Task: estimate the DD-r2SCANH with spin-orbit coupling result for Na3Ba2Th3F18 (space group Cm).
Answer: smallest vertical gap relative to the band gap Eg, both from DD-r2SCANH 0.00 eV

Q: What does DD-r2SCANH with spin-orbit coupling give for ZrSe2 (space group R-3m)?
A: The smallest vertical gap relative to the band gap Eg, both from DD-r2SCANH is 0.81 eV.

Q: What does DD-r2SCANH give for Li3TbP2 (space group P-3m1) (remark: 4f levels left out)?
A: The smallest vertical gap relative to the band gap Eg, both from DD-r2SCANH is 0.94 eV.

Q: What does DD-r2SCANH with spin-orbit coupling give for Ag2GeS3 (space group Cmc2_1)?
A: The smallest vertical gap relative to the band gap Eg, both from DD-r2SCANH is 0.16 eV.

Task: estimate the DD-r2SCANH with spin-orbit coupling result for ZnSc2S4 (space group Fd-3m).
Answer: smallest vertical gap relative to the band gap Eg, both from DD-r2SCANH 0.00 eV

Q: What does DD-r2SCANH with spin-orbit coupling give for Ga4SiO8 (space group C2/m)?
A: The smallest vertical gap relative to the band gap Eg, both from DD-r2SCANH is 0.02 eV.